{"compound": "BaRuVO6", "space_group": "P312, no. 149", "method": "r2SCAN meta-GGA", "energy offset ΔE to the next same-spin valence band [eV]": 0.10}
{"compound": "ordered BeTe0.5Se0.5", "space_group": "P-4m2, no. 115", "method": "r2SCAN meta-GGA", "remark": "without LO-TO splitting", "highest phonon wavenumber at q = 0 (without LO–TO splitting) [cm⁻¹]": 567}
{"compound": "SrZnPF", "space_group": "P4/nmm, no. 129", "system": "electrons", "method": "HSE06 with spin–orbit coupling", "thermopower S with 1e+18 carriers/cm³ at 900 K [μV K⁻¹]": -524, "thermopower S with 1e+19 carriers/cm³ at 900 K [μV K⁻¹]": -327, "thermopower S with 1e+20 carriers/cm³ at 900 K [μV K⁻¹]": -148}
{"compound": "LaC2", "space_group": "C2/c, no. 15", "method": "r2SCAN meta-GGA", "La-site Vzz [×10²¹ V/m²]": 6.09, "La-site field-gradient asymmetry parameter": 0.45, "La quadrupolar coupling constant CQ (absolute value) [MHz]": 30.3, "highest La NQR frequency [MHz]": 6.36, "C-site Vzz [×10²¹ V/m²]": -5.97, "C-site field-gradient asymmetry parameter": 0.06}
{"compound": "Ni5Pd", "space_group": "R32", "method": "r2SCAN meta-GGA", "remark": "without LO-TO splitting", "highest phonon wavenumber at q = 0 (without LO–TO splitting) [cm⁻¹]": 276}
{"compound": "LaZn3As3", "space_group": "R-3, no. 148", "method": "r2SCAN meta-GGA", "bulk elastic modulus [GPa]": 63}
{"compound": "BaPt3P2", "space_group": "C2/m, no. 12", "method": "r2SCAN meta-GGA", "bulk elastic modulus [GPa]": 113}
{"compound": "fluorite NpO2", "method": "r2SCAN meta-GGA", "ratio of bulk to shear moduli (K/G)": 3.06, "longitudinal acoustic velocity [km s⁻¹]": 5.23, "S-wave velocity VS [km s⁻¹]": 2.50, "mean sound speed [km s⁻¹]": 2.81, "Debye temperature (ΘD) [K]": 352, "minimum lattice thermal conductivity [W/m-K]": 1.0}
{"compound": "Zr4Pd2N", "space_group": "Fd-3m, no. 227", "method": "r2SCAN meta-GGA", "vibrational free energy at 50 K [meV atom⁻¹]": 34, "vibrational free energy at 100 K [meV atom⁻¹]": 31, "vibrational free energy at 200 K [meV atom⁻¹]": 12, "vibrational free energy at 298 K [meV atom⁻¹]": -16, "vibrational free energy at 600 K [meV atom⁻¹]": -147, "vibrational free energy at 1000 K [meV atom⁻¹]": -379}
{"compound": "wurtz-stannite Ag2CdGeS4", "system": "substitutional F on the S site, site 2a at 0 0.38 0.87", "method": "HSE06 hybrid DFT", "ε(1+/1-) − Ev [eV]": 1.49, "Ec − ε(1+/1-) [eV]": 0.26}
{"compound": "La2NiSnN", "space_group": "P21/m, no. 11", "method": "r2SCAN meta-GGA", "absorption cross section per unit volume of a small sphere in water from 400 to 700 nm [μm²/μm³]": 17, "absorption cross section per unit volume of a small sphere in water from 700 to 1350 nm [μm²/μm³]": 7.4}
{"compound": "Zr2TiSe6", "space_group": "C2/m, no. 12", "method": "r²SCAN+rVV10", "dNN(Ti–Se) [angstrom]": 2.57, "dNN(Zr–Se) [angstrom]": 2.66}
{"compound": "Ca3Ni2Zn4", "space_group": "C2/m, no. 12", "method": "r2SCAN meta-GGA", "bulk elastic modulus [GPa]": 52}
{"compound": "K2NHS2O6", "space_group": "C2/c, no. 15", "method": "r2SCAN meta-GGA", "average QTAIM atomic volume of K [Å³]": 19.4, "average QTAIM atomic volume of N [Å³]": 12.7, "average QTAIM atomic volume of H [Å³]": 2.7, "average QTAIM atomic volume of S [Å³]": 3.9, "average QTAIM atomic volume of O [Å³]": 17.4}
{"compound": "CaYSe2", "space_group": "R-3m, no. 166", "system": "+4.5% biaxial strain in the (0001) plane", "method": "r2SCAN meta-GGA", "lattice parameter a [angstrom]": 4.286, "cell parameter along the c axis [angstrom]": 19.64, "ρ [g/cm3]": 4.576, "mean nearest-neighbor separation [angstrom]": 2.957, "shortest Se–neighbor distance in the first coordination shell [angstrom]": 2.947, "distance from Se to its farthest first-shell neighbor [angstrom]": 2.987}
{"compound": "La7ThTa7SiO32", "space_group": "P1, no. 1", "method": "r²SCANh", "ρ [g/cm3]": 7.85, "formation energy with respect to competing phases [meV atom⁻¹]": 41}
{"compound": "ZrRhPdZn", "space_group": "F-43m, no. 216", "method": "r2SCAN meta-GGA", "3d orbital population per Zn atom (occupied states)": 10, "zinc 3d band centre (filled states only, Fermi level at zero) [eV]": -7.33}
{"compound": "TlMnHfS3", "space_group": "Cmcm, no. 63", "method": "r2SCAN meta-GGA", "mean Bader charge on thallium atoms [e]": 0.65, "mean Bader charge on manganese atoms [e]": 0.99, "mean Bader charge on hafnium atoms [e]": 2.06, "mean Bader charge on sulfur atoms [e]": -1.23}
{"compound": "FeAl2F9", "space_group": "P-3m1", "method": "r²SCAN+U", "remark": "has imaginary modes; without LO-TO splitting", "highest phonon wavenumber at q = 0 (without LO–TO splitting) [cm⁻¹]": 746}
{"compound": "C40 VSi2", "space_group": "P6222", "system": "-1.2% uniaxial strain along [11-20]", "method": "CHGNet 0.3.0 (machine-learned potential)", "frequency of the lowest Γ-point optical mode (negative values denote imaginary frequencies) [cm⁻¹]": 84.05}
{"compound": "CdZn4S3Te2", "space_group": "Imm2", "method": "Stillinger-Weber (force field)", "frequency of the lowest Γ-point optical mode (negative values denote imaginary frequencies) [cm⁻¹]": 47.05}
{"compound": "MgZn2Br6·6H2O", "space_group": "Immm, no. 71", "method": "r²SCAN with spin–orbit coupling", "valence-band spin-splitting energy [meV]": 0.00, "valence-band spin-splitting constant [eV Å]": 0.00, "conduction-band spin splitting [meV]": 0.00, "spin-splitting parameter α of the conduction band [eV Å]": 0.00}
{"compound": "PbY2O2", "space_group": "I4/mmm, no. 139", "method": "r2SCAN meta-GGA", "net magnetization [μB per atom]": 0.00}
{"compound": "3C-GaP", "system": "defect pair of substitutional S on the P site and substitutional S on the P site", "method": "HSE06 hybrid DFT", "remark": "the host may rearrange around S_P–S_P(0)", "binding energy Eb (energy released on pairing) for Fermi level at the conduction band minimum [eV]": 0.86, "binding energy Eb (energy released on pairing) for neutral defects [eV]": 0.86}